Computed values

crystal, symmetry, case, theory, remark, result
tetragonal BaSc2HfO6, P4/mmm, on the lattice of BaAl2HfO6, DFT-PBEsol, -, conduction-band effective mass 0.47 m_e
monoclinic Hg2SiF5, Cm, -, r2SCAN+rVV10, -, reflectivity for light of wavelength 450 nm 36 %; reflectivity for light of wavelength 550 nm 37 %; reflectivity for light of wavelength 633 nm 37 %; reflectivity for light of wavelength 650 nm 37 %
La2Hf2O7 glass, -, Ru-on-Hf substitution (RuHf), DFT-HSE06, this method missed its lab check; a learned potential made the glass; often inside a band, "standard deviation of the vertical +1 → +2 trap level above the valence band edge, taken over sites 0.24 eV"
rhombohedral ordered In0.5Al0.5O, R-3m, interstitial Cl atom (Cl_i), DFT-r2SCAN, -, change in total magnetization of the cell upon insertion of one Cl atom 0.00 μ_B
Cd2Sn2Sb3P, C2, "(110) surface, ending in Cd over P and, on the other side, ending in Sb over Cd", r2SCAN+rVV10, -, mean surface energy γ 0.62 J m⁻²; mean tensile surface stress τ (in-plane average) 0.9 N/m
BaAgAsTe3, P21/m, -, r2SCAN+rVV10 shifted to the HSE06 gap, -, "RI (long-wavelength limit) 3.73; high-frequency dielectric constant 13.9; index of refraction n for 589 nm light 5.12; long-wavelength refractive-index anisotropy 0.481; double refraction for 589 nm light 1.017; E_onset (direct absorption, α = 1/μm) 1.43 eV"
"Si1−xGex (x = 0.78125)/Ge1−xSnx (x = 0.03125) interface, strained to Ge (001)", -, -, HSE06 + SOC, -, conduction band lineup (Ge0.96875Sn0.03125 measured from Si0.21875Ge0.78125) 0.00412 eV; valence band lineup (Si0.21875Ge0.78125 measured from Ge0.96875Sn0.03125) -0.203 eV; calculated Eg(Si0.21875Ge0.78125) 0.813 eV; calculated Eg(Ge0.96875Sn0.03125) 0.614 eV
Mg3Pt4In4, Immm, -, DFT-r2SCAN, -, Vzz at the In nucleus -13.6 ×10²¹ V/m²; In-site field-gradient asymmetry parameter 0.40; modulus of the indium nuclear quadrupole coupling e²Qq/h 254 MHz; highest nuclear quadrupole resonance frequency of indium 41.8 MHz
tetragonal ScMg2Bi, P4/mmm, -, DFT-r2SCAN, -, modulus of rigidity (G) 19.1 GPa; Young's modulus 50.8 GPa; Poisson's ratio σ 0.33; ρ 5.39 g/cm^3; bulk modulus 47.3 GPa; elastic anisotropy index Aᵁ 0.57
monoclinic BaCaTiF7, P21/c, -, r2SCAN+U, -, spontaneous magnetization 0.080 T
La6NiAg2, P21/c, -, DFT-r2SCAN, -, minimum La–Ni interatomic distance 2.71 angstrom; minimum La–Ag interatomic distance 3.14 angstrom
orthorhombic Co3Ni, Pmmn, -, r2SCAN + SOC, -, orbital moment per Ni atom (M ∥ a) 0.035 μ_B; orbital moment per Ni atom (M ∥ c) 0.033 μ_B
(31-3)-oriented monoclinic ordered Cd0.5Zn0.5Te surface, Cm, "outermost layer CdZnTe2, subsurface CdZnTe2, from the bulk band edges", r2SCAN+rVV10, -, surface ionisation energy 5.4 eV
trigonal Au2Se, P-3m1, -, DFT-HSE06, without LO-TO splitting, highest phonon wavenumber at q = 0 (without LO–TO splitting) 130 cm-1
trigonal Ba2MnO3, P-3m1, at 4 GPa, SCAN, -, net magnetic moment μ 0.8 μB per atom
orthorhombic Ca2NiPtSn4, Amm2, -, DFT-r2SCAN, -, "resistivity × MFP, worst axis 21.8 ×10⁻¹⁶ Ω m²"
monoclinic CoPdFe6Pt2Ni6, Cm, -, DFT-r2SCAN, -, average volume per atom 12 Å³ per atom
tetragonal TiV2Ir, P42/mmc, -, DFT-r2SCAN, "metallic, and in good metals electrons carry most of the heat", carrier thermal conductivity at room temperature according to the Wiedemann–Franz law 25 W m⁻¹ K⁻¹; bulk-to-shear modulus ratio 2.17; speed of sound (longitudinal) 5.98 km/s; S-wave velocity VS 3.19 km/s; Debye-averaged speed of sound 3.57 km/s; TD 439 K; κ_min 1.2 W m⁻¹ K⁻¹
trirutile Ta2VO6, -, -, r2SCAN+U, -, average self-force constant of Ta 433 N/m; average self-force constant of V 217 N/m; average self-force constant of O 224 N/m
orthorhombic C6H11N2O4P, C2221, -, r2SCAN+rVV10, -, energy separation between the two highest valence bands 0.00 eV
monoclinic SmCH, C2/m, -, DFT-r2SCAN, -, real part ε1 of the complex permittivity for 633 nm light -3.1; imaginary relative permittivity (2nk) at 633 nm 9.8
tetragonal Ga4SnSb2Se, I-42m, -, r2SCAN+rVV10, -, average Bader volume of Ga 20.7 Å³; average Bader volume of Sn 32.4 Å³; average Bader volume of Sb 36.2 Å³; average Bader volume of Se 32.1 Å³
tetragonal HfWCu, P4/nmm, -, DFT-HSE06, -, "stiffness matrix element C33 280.8 GPa; stiffness matrix element C44 79.62 GPa; Poisson's ratio (Voigt–Reuss–Hill average) 0.292; aggregate compressional wave velocity VP 4.506 km/s; speed of sound (shear waves, polycrystal) 2.442 km/s; elastic Debye temperature θD 319.6 K"
PbSi7C2Ge6, Imm2, -, DFT-PBEsol, -, density of states N(E) averaged over approximately EF ± 0.4 eV 0.243 states/eV per atom
orthorhombic Sc5Zr3, Pmm2, -, DFT-r2SCAN, -, "resistivity × MFP, worst axis 40.0 ×10⁻¹⁶ Ω m²"
rhombohedral InAl6As3Sb4, R3m, -, DFT-HSE06, -, calculated minimum direct energy gap 0.568 eV
orthorhombic Mg2VN3, Cmc21, "O-on-N substitution (O_N), site 8b at 0.15 0.18 0.58", DFT-HSE06, further charges may be stable, transition level ε(+/0) measured from the VBM 1.97 eV; transition level ε(+/0) measured down from the CBM 1.09 eV
rhombohedral Ta2Cr3Mn, R-3m, -, MACE-MPA-0 (machine-learned potential), without LO-TO splitting, highest phonon wavenumber at q = 0 (without LO–TO splitting) 331 cm-1
tetragonal SrGa2B2N, I4/mmm, -, DFT-PBEsol, -, lowest zone-center optical phonon frequency (negative if imaginary) 105.5 cm-1
trigonal Li3HoBiSb, P3m1, -, DFT-r2SCAN, -, DOS at EF with SOC 0.04 per eV per atom
monoclinic Li8Mn3Ge4O15, Cm, -, r2SCAN+U, -, "net magnetization μ₀M with unconstrained spin directions 0.00 T; ΔE = E(FM) − E(lowest order, noncollinear included) 172 meV per magnetic atom"
MoNi3 on a GaAs (100) substrate, -, -, DFT-r2SCAN, -, specific interface energy γi 0.99 J m⁻²